First-principles data

formula; symmetry; case; lab value; method; result
strontium carbonate (SrCO₃); R3m; -1% [11̄00] uniaxial strain; unstrained SrCO3 (aragonite type, Pnma): refractive index 1.62 (average over the principal directions); r²SCAN+D3(BJ)-ATM; "softest optical mode frequency at q = 0 (negative if unstable) 152.4 cm^-1; average ε∞ 2.736; directionally averaged long-wavelength refractive index 1.654"
magnesium dititanate (MgTi₂O₅); C2/c; calculated at 600 K; -; DFT (r2SCAN); "phonon thermal conductivity (κph) 4.0 W m⁻¹ K⁻¹; isotopically pure lattice thermal conductivity 4.0 W m⁻¹ K⁻¹; phonon thermal conductivity for a grain size of 100 nm 3.5 W m⁻¹ K⁻¹; lattice thermal diffusivity αL 1.1 mm²/s; isochoric volumetric heat capacity 3.61 MJ/(m³ K); heat-capacity-weighted anharmonic linewidth-to-frequency ratio in percent 5.8"
Tl₃Y₂PaS₆; C2/m; -; -; r²SCAN+rVV10; "saturation magnetisation μ_0M_s 0.052 T; spin polarization at the Fermi level 25 %"
Mg2ScTa3N6; C2/m; -; -; DFT (r2SCAN); "dip position in the reflection spectrum 480 nm; R_min at the reflectivity dip 22 %"
SrCa₄Te₅; I4/mmm; -; -; r²SCAN+rVV10; "one-dimensional r.m.s. amplitude of vibration of strontium atoms at 298 K 0.101 Å; one-dimensional r.m.s. amplitude of vibration of calcium atoms at 298 K 0.111 Å; one-dimensional r.m.s. amplitude of vibration of tellurium atoms at 298 K 0.101 Å"
Cu₅Au₆As; Immm; -; -; DFT (r2SCAN); volume 15.2 Å3/atom
Ir3RhAl4; I4/mmm; -; -; DFT (PBEsol); electronic DOS in a window of about ±0.4 eV centered on the Fermi energy 0.326 states/eV per atom
Zn₃MnO₄; Pmn2₁; -; -; r²SCAN+U; "elastic modulus c11 192 GPa; elastic modulus c12 122 GPa; elastic modulus c13 111 GPa; elastic modulus c22 193 GPa; elastic modulus c23 112 GPa; elastic modulus c33 201 GPa"